rev-vdW-DF2 predicts that trigonal BiSbSe₂Te [P3m1, trigonal] has an energy of formation of -0.28 eV/atom.
r2SCAN with HSE06 band edges gives a Br atom occupying a Se lattice site (BrSe) in orthorhombic Be₂CdSe₃ [Fdd2, orthorhombic] (site 16b, x/a = 0.03, y/b = 0.42, z/c = 0.62) a unpaired electrons (charge +1) of 0.00, a unpaired electrons (charge 0) of 1 and a unpaired electrons (charge -1) of 0.00.
EAM (force field) gives tetragonal AuCuPt₄ [P4/mmm, tetragonal] a bulk modulus of 213 GPa.
r2SCAN meta-GGA gives tetragonal F₆KRb₂Zn [I4/m, tetragonal] a states at the Fermi level of 0.73 per eV per atom.